Calculated properties

Rb₂ZrBr₆ (Fm3̄m), (111) slab, film thickness 18.4 Å
functional: HSE06
CBM depth below vacuum: 3.2 eV

Ca7CuPt2O12 (C2), (001) surface, ending in Ca over O, from the bulk band edges
functional: HSE06
CBM depth below vacuum: 1.8 eV

Ag5SbS4 (Cmc21), (100) surface, ending in S over 2 Ag, from the bulk band edges
functional: r²SCAN
CBM depth below vacuum: 4.3 eV

Ba₃SrTa₂O₉ (P3̄m1), (011̄1) slab, terminated by BaO over Ba, from the bulk band edges
functional: r²SCAN
CBM depth below vacuum: -0.1 eV

KTaN₂ (I4̄2d), (110) slab, film thickness 6.1 Å
functional: HSE06
CBM depth below vacuum: 2.3 eV

monoclinic double perovskite Sr₂YNbO₆, (101̄) slab, terminated by O over O and O, from the bulk band edges
functional: r²SCAN
CBM depth below vacuum: 2.3 eV

Nd₄Ni₃O₈ (I4/mmm), (001) slab, terminated by half a layer of NiO₂ over Nd, from the bulk band edges
functional: r2SCAN+U
remark: 4f levels left out
CBM depth below vacuum: 4.2 eV

galena (PbS), (111) slab, terminated by half a layer of Pb over S, from the bulk band edges
functional: r2SCAN+rVV10
CBM depth below vacuum: 3.3 eV
experiment: PbS (Fm-3m): surface electron affinity 4.6 eV (300 K)

Ba2La2NiTe2O12 (R-3), (01-12) surface, ending in LaO over O, from the bulk band edges
functional: HSE06
CBM depth below vacuum: 1.6 eV

LiLa2SbO6 (P21/c), (011) surface, ending in half a plane of Li over O, from the bulk band edges
functional: HSE06
CBM depth below vacuum: 0.1 eV

Sn4GeS4Se6 (Cm), sheet, 1 layer
functional: r2SCAN+D3(BJ)
CBM depth below vacuum: 5.4 eV

beta-AgGaO₂, (110) slab, terminated by O over Ga and O, from the bulk band edges
functional: r²SCAN
CBM depth below vacuum: 6.1 eV

infinite-layer CaCuO₂, (001) slab, terminated by half a layer of Ca over CuO₂, from the bulk band edges
functional: r²SCAN
remark: The ionisation energy lies outside the usual range, so it may be wrong
CBM depth below vacuum: 1.1 eV

two-layer pseudowollastonite (CaSiO₃) (C2/c), (111̄) slab, terminated by Ca over O, SiO, O and Ca, from the bulk band edges
functional: r²SCAN
CBM depth below vacuum: 1.6 eV

C20H26MnN4O12S2 (P-1), (1-10) surface, ending in H (out of MnC2H4N2O4) over C (out of C4O), HN (out of H2N), C (out of CH2), H (out of HO2), C (out of CH) and CH, from the bulk band edges
functional: HSE06
CBM depth below vacuum: 3.6 eV

o-P₂O₅, (010) slab, terminated by half a layer of O over O and P, from the bulk band edges
functional: r²SCAN
CBM depth below vacuum: 4.0 eV

Ba₂LaSbO₆ (R3̄), (112̄0) slab, terminated by half a layer of O over O, from the bulk band edges
functional: HSE06
CBM depth below vacuum: 0.8 eV

CdGeP₂ chalcopyrite, (001) slab, terminated by half a layer of P over CdGe, from the bulk band edges
functional: HSE06
CBM depth below vacuum: 4.0 eV
experiment: CdGeP2 (chalcopyrite, I-42d): surface electron affinity 3.98 eV

C12H12Br2N2Zn (P-1), (01-1) surface, ending in Br over H, H (out of 3 H), half a plane of C, C, ZnH (out of ZnCH2), N, H, CBr, CH2 (out of CH3) and 2 C, from the bulk band edges
functional: r2SCAN+rVV10
CBM depth below vacuum: 3.1 eV

ScGe₂TaO₈ (I4̄m2), (100) slab, terminated by O over O and ScGe₂TaO₄, from the bulk band edges
functional: HSE06
CBM depth below vacuum: 3.3 eV

CdHgO2 (R-3m), (11-20) surface, 3.5 Å film
functional: LDA
CBM depth below vacuum: 4.4 eV

Li₈PtO₆ (R3̄), (0001) slab, terminated by 3 Li over 3 O, from the bulk band edges
functional: HSE06
CBM depth below vacuum: 0.0 eV

chalcopyrite CuBSe₂ (I4̄2d), (110) slab, film thickness 3.7 Å
functional: r2SCAN+D3(BJ)-ATM
CBM depth below vacuum: 3.7 eV

Sr₂SeS (P4/mmm), (100) slab, terminated by half a layer of SrS over SrSe, from the bulk band edges
functional: r2SCAN+rVV10
CBM depth below vacuum: 2.0 eV

akimotoite (MgSiO₃), (0001) slab, terminated by Mg over 3 O, from the bulk band edges
functional: HSE06
CBM depth below vacuum: -2.1 eV

Li3SbNi2O6 (C2/m), (010) surface, 13.4 Å film
functional: GGA-PBEsol
CBM depth below vacuum: 4.5 eV

MgMn2O8, sheet
functional: PBEsol+U
CBM depth below vacuum: 6.4 eV

Bi₂InS₄I (C2/m), (010) slab, film thickness 5.9 Å
functional: GGA-PBEsol
CBM depth below vacuum: 4.3 eV

Sr₃WO₆ (P2₁/c), (010) slab, terminated by O over O and SrO, from the bulk band edges
functional: HSE06
CBM depth below vacuum: 2.2 eV

BaY₂CuO₅ (Pnma), (011) slab, terminated by Cu over 2 O, from the bulk band edges
functional: r²SCAN
CBM depth below vacuum: 3.1 eV

Zn₂Ge₂AsP₃ (C2), (111̄) slab, terminated by ZnGeP₂ over ZnGeAsP, from the bulk band edges
functional: r²SCAN
CBM depth below vacuum: 3.9 eV

BaCr(PO₄)₂ (C2/m), (112̄) slab, terminated by O over O and 2 O, from the bulk band edges
functional: HSE06
CBM depth below vacuum: 6.8 eV